Calculated properties

According to DFT-r2SCAN, cubic IrRuMnNb (F-43m) has a Fermi-level DOS projected onto Nb 4d orbitals (per eV per Nb atom) of 0.18, a Fermi-level DOS projected onto Mn 3d orbitals (per eV per Mn atom) of 0.096, a Fermi-level DOS projected onto Ru 4d orbitals (per eV per Ru atom) of 0.11 and a Fermi-level DOS projected onto Ir 5d orbitals (per eV per Ir atom) of 0.078.

According to DFT-r2SCAN, monoclinic Ag5Pt3 (C2/m) has a Fermi-level DOS projected onto Pt 5d orbitals (per eV per Pt atom) of 1.05 and a Fermi-level DOS projected onto Ag 4d orbitals (per eV per Ag atom) of 0.050.

According to DFT-r2SCAN, tetragonal Sn3Pd4 (I4/mmm) has a Fermi-level DOS projected onto Pd 4d orbitals (per eV per Pd atom) of 0.22, a Fermi-level DOS projected onto Sn 5s orbitals (per eV per Sn atom) of 0.12 and a Fermi-level DOS projected onto Sn 5p orbitals (per eV per Sn atom) of 0.30.

According to DFT-r2SCAN, IrInGe (P4/nmm) has a Fermi-level DOS projected onto Ir 5d orbitals (per eV per Ir atom) of 0.44, a Fermi-level DOS projected onto In 5s orbitals (per eV per In atom) of 0.061, a Fermi-level DOS projected onto In 5p orbitals (per eV per In atom) of 0.33, a Fermi-level DOS projected onto Ge 4s orbitals (per eV per Ge atom) of 0.047 and a Fermi-level DOS projected onto Ge 4p orbitals (per eV per Ge atom) of 0.34.